Task: estimate the DFT-r2SCAN result for Sr3MgIn2 [P4/mmm].
Answer: unit-cell volume 207.0 Å³, number of atoms in the cell 6 and volume per atom 34.50 Å³

Q: What does PET-MAD-S 1.6 (machine-learned potential) give for Hg3CdS2Se2 [Cmm2]?
A: The cell volume is 443.6 Å³ and the number of atoms in the cell is 16.

Task: estimate the DFT-PBE result for pre-perovskite lead titanate [I4/m].
Answer: conventional cell volume 611.6 Å³ and number of formula units Z 8

Task: estimate the PET-OMAD-S+D3(BJ) (machine-learned potential) result for HfCl4 (hafnium tetrachloride) [P2/c].
Answer: unit cell volume 254.0 Å³, number of formula units Z 2 and volume per atom 25.40 Å³

Q: What does DFT-PBEsol give for CaScPt2Ga2 [P-3m1]?
A: The unit cell volume (6 atoms) is 113.1 Å³ and the volume per atom is 18.84 Å³.

Q: What does DFT-r2SCAN give for CsKNiP2 [Cmcm]?
A: The unit cell volume (Z = 4) is 529.4 Å³.

Task: estimate the DFT-r2SCAN result for Sn9Ge3Si8 [C2].
Answer: unit cell volume (40 atoms) 1072 Å³

Task: estimate the r²SCAN+rVV10 result for Bi2InGaO6 [Pm].
Answer: unit cell volume 142.6 Å³ and number of formula units Z 1

Q: What does DFT-r2SCAN give for HfTa2C3 [C2/m]?
A: The cell volume (Z = 4) is 276.0 Å³.

Q: What does DFT-r2SCAN give for NiB3 [P21]?
A: The unit cell volume (80 atoms) is 616.8 Å³.

Q: What does DFT-r2SCAN give for BaTb2Se4 [Pnma]?
A: The unit cell volume is 820.1 Å³ and the number of formula units Z is 4.

Task: estimate the DFT-HSE06 result for Ag5F4Br [I4/m].
Answer: volume of the conventional unit cell 344.3 Å³ and number of atoms in the cell 20

Task: estimate the DFT-PBEsol result for Na6CS [Pmmm].
Answer: volume of the unit cell (Z = 1) 210.2 Å³ and volume per atom 26.27 Å³

Task: estimate the DFT (LDA) result for SrScAs [P4/nmm].
Answer: unit cell volume 158.1 Å³ and number of atoms in the cell 6

Task: estimate the DFT-r2SCAN result for BaZnGa [P-1].
Answer: conventional cell volume 173.0 Å³, number of atoms in the cell 6 and volume per atom 28.83 Å³

Q: What does MACE-MPA-0 (machine-learned potential) give for Fe6PtPdNi2 [P4mm]?
A: The cell volume V (Z = 1) is 126.7 Å³.